Calculated properties

compound	system	functional	net spin moment (charge 0) [μB]
gallium(III) arsenide (GaAs)	silicon–tin defect pair (Si$_{\mathrm{As}}$–Sn$_{\mathrm{Ga}}$)	HSE	0